Calculated properties

Calculations on rhombohedral CaPu2F7 (#166) with r2SCAN+U yield an energy above hull of 76 meV/atom, a states at Fermi level of 0.87 per eV per atom, an unenhanced Sommerfeld coefficient of 20.5 mJ/(mol K²), a density of 6.79 g/cm³ and a states at Fermi level with spin-orbit coupling of 0.78 per eV per atom. With r2SCAN, we obtain for Heusler TmPd2Sn (remark: 4f levels left out) an energy above hull of 0.0 meV/atom, a states at Fermi level of 0.42 per eV per atom, an unenhanced Sommerfeld coefficient of 3.92 mJ/(mol K²), a density of 11.15 g/cm³ and a formation energy with spin-orbit coupling of -0.925 eV/atom. With r2SCAN, we obtain for hexagonal Gd2RuAl3 (#194) an energy above hull of 0.0 meV/atom, a cohesive energy of 4.81 eV/atom, a states at Fermi level of 0.53 per eV per atom, an unenhanced Sommerfeld coefficient of 7.50 mJ/(mol K²) and a density of 7.06 g/cm³. Calculations on La8IrAg2 (C2/m) with r2SCAN yield an energy above hull of 44 meV/atom, a cohesive energy of 4.29 eV/atom, a states at Fermi level of 1.04 per eV per atom, an unenhanced Sommerfeld coefficient of 27.0 mJ/(mol K²), a density of 7.21 g/cm³ and a formation energy with spin-orbit coupling of -0.256 eV/atom. Calculations on cubic Tl4AgNp3O12 (#229) with r2SCAN yield an energy above hull of 35 meV/atom, a cohesive energy of 5.03 eV/atom, a states at Fermi level of 0.72 per eV per atom, an unenhanced Sommerfeld coefficient of 34.0 mJ/(mol K²), a density of 9.39 g/cm³ and a formation energy with spin-orbit coupling of -2.113 eV/atom. With r2SCAN, we obtain for tetragonal La9InSn2 (#123) an energy above hull of 0.0 meV/atom, a cohesive energy of 4.19 eV/atom, a states at Fermi level of 1.15 per eV per atom, an unenhanced Sommerfeld coefficient of 32.6 mJ/(mol K²), a density of 6.84 g/cm³ and a formation energy with spin-orbit coupling of -0.500 eV/atom. Calculations on La3Ru2Ga9 (Immm) with r2SCAN yield an energy above hull of 63 meV/atom, a cohesive energy of 4.18 eV/atom, a states at Fermi level of 0.25 per eV per atom, an unenhanced Sommerfeld coefficient of 8.4 mJ/(mol K²) and a density of 7.70 g/cm³. Calculations on orthorhombic MnIr2 (#62) with r2SCAN yield an energy above hull of 79 meV/atom, a cohesive energy of 6.07 eV/atom, a states at Fermi level of 0.72 per eV per atom, an unenhanced Sommerfeld coefficient of 5.07 mJ/(mol K²), a density of 17.58 g/cm³ and a formation energy with spin-orbit coupling of -0.252 eV/atom. Calculations on Rb3SrNp2O9 (P-3m1) with r2SCAN yield an energy above hull of 51 meV/atom, a cohesive energy of 5.28 eV/atom, a states at Fermi level of 0.74 per eV per atom, an unenhanced Sommerfeld coefficient of 26.4 mJ/(mol K²), a density of 6.32 g/cm³ and a formation energy with spin-orbit coupling of -2.765 eV/atom. With r2SCAN, we obtain for tetragonal Ba2Rh3AuSn4 (#115) an energy above hull of 62 meV/atom, a cohesive energy of 4.30 eV/atom, a states at Fermi level of 0.62 per eV per atom, an unenhanced Sommerfeld coefficient of 14.7 mJ/(mol K²), a density of 8.66 g/cm³ and a formation energy with spin-orbit coupling of -0.610 eV/atom. With r2SCAN, we obtain for trigonal CaLaMg2Ge2 (#164) an energy above hull of 75 meV/atom, a cohesive energy of 3.48 eV/atom, a states at Fermi level of 0.33 per eV per atom, an unenhanced Sommerfeld coefficient of 4.68 mJ/(mol K²) and a density of 4.34 g/cm³. Calculations on TiRhPdAu (Pmmm) with r2SCAN yield an energy above hull of 9 meV/atom, a cohesive energy of 4.99 eV/atom, a states at Fermi level of 0.19 per eV per atom, an unenhanced Sommerfeld coefficient of 1.76 mJ/(mol K²), a density of 12.51 g/cm³ and a formation energy with spin-orbit coupling of -0.600 eV/atom. With r2SCAN+rVV10, we obtain for monoclinic Sc6Sb5Te (#12) an energy above hull of 0.0 meV/atom, a cohesive energy of 4.67 eV/atom, a states at Fermi level of 0.23 per eV per atom, an unenhanced Sommerfeld coefficient of 6.5 mJ/(mol K²), a density of 5.54 g/cm³ and a formation energy with spin-orbit coupling of -1.189 eV/atom. Calculations on orthorhombic Y3Pd2Al9 (#71) with r2SCAN yield an energy above hull of 26 meV/atom, a cohesive energy of 4.44 eV/atom, a states at Fermi level of 0.31 per eV per atom, an unenhanced Sommerfeld coefficient of 10.2 mJ/(mol K²) and a density of 4.60 g/cm³. Calculations on cubic Ni24Ir5 (#217) with r2SCAN yield an energy above hull of 77 meV/atom, a cohesive energy of 5.01 eV/atom, a states at Fermi level of 0.90 per eV per atom, an unenhanced Sommerfeld coefficient of 61.8 mJ/(mol K²), a density of 12.02 g/cm³ and a formation energy with spin-orbit coupling of 0.066 eV/atom. Calculations on orthorhombic Y3RhC4 (#71) with r2SCAN yield an energy above hull of 83 meV/atom, a cohesive energy of 6.48 eV/atom, a states at Fermi level of 0.42 per eV per atom, an unenhanced Sommerfeld coefficient of 8.00 mJ/(mol K²) and a density of 6.22 g/cm³. Calculations on monoclinic MgAg4Sn (#12) with r2SCAN yield an energy above hull of 29 meV/atom, a cohesive energy of 2.80 eV/atom, a states at Fermi level of 0.25 per eV per atom, an unenhanced Sommerfeld coefficient of 3.48 mJ/(mol K²), a density of 8.58 g/cm³ and a formation energy with spin-orbit coupling of -0.058 eV/atom. Calculations on orthorhombic Ca2LaMn3O9 (#62) with r2SCAN+U yield an energy above hull of 2 meV/atom, a states at Fermi level of 0.13 per eV per atom, an unenhanced Sommerfeld coefficient of 4.5 mJ/(mol K²) and a density of 5.33 g/cm³. Calculations on orthorhombic Ni4B3 (#62) with r2SCAN yield an energy above hull of 0.0 meV/atom, a cohesive energy of 5.59 eV/atom, a states at Fermi level of 0.39 per eV per atom, an unenhanced Sommerfeld coefficient of 6.37 mJ/(mol K²) and a density of 7.72 g/cm³. Experimentally, it has a density of 7.55 g/cm³ (o-Ni4B3, orthorhombic). With r2SCAN+rVV10, we obtain for orthorhombic PaSeBr (#59) an energy above hull of 96 meV/atom, a cohesive energy of 5.20 eV/atom, a states at Fermi level of 0.44 per eV per atom, an unenhanced Sommerfeld coefficient of 3.15 mJ/(mol K²), a density of 7.23 g/cm³ and a formation energy with spin-orbit coupling of -1.517 eV/atom. With r2SCAN, we obtain for tetragonal Nb5VSb2 (#115) an energy above hull of 31 meV/atom, a cohesive energy of 5.56 eV/atom, a states at Fermi level of 0.37 per eV per atom, an unenhanced Sommerfeld coefficient of 6.96 mJ/(mol K²), a density of 8.82 g/cm³ and a formation energy with spin-orbit coupling of -0.318 eV/atom. Calculations on Y5Cu2Te2 (Cmce) with r2SCAN+rVV10 yield an energy above hull of 28 meV/atom, a cohesive energy of 4.68 eV/atom, a states at Fermi level of 0.67 per eV per atom, an unenhanced Sommerfeld coefficient of 14.31 mJ/(mol K²), a density of 5.93 g/cm³ and a formation energy with spin-orbit coupling of -0.791 eV/atom. With r2SCAN, we obtain for tetragonal Sc2IrIn8 (#123) an energy above hull of 0.0 meV/atom, a cohesive energy of 3.52 eV/atom, a states at Fermi level of 0.37 per eV per atom, an unenhanced Sommerfeld coefficient of 9.7 mJ/(mol K²), a density of 8.15 g/cm³ and a formation energy with spin-orbit coupling of -0.397 eV/atom. Calculations on tetragonal SrPt4In6 (#121) with r2SCAN yield an energy above hull of 15 meV/atom, a cohesive energy of 4.23 eV/atom, a states at Fermi level of 0.44 per eV per atom, an unenhanced Sommerfeld coefficient of 11.6 mJ/(mol K²), a density of 10.42 g/cm³ and a formation energy with spin-orbit coupling of -0.670 eV/atom.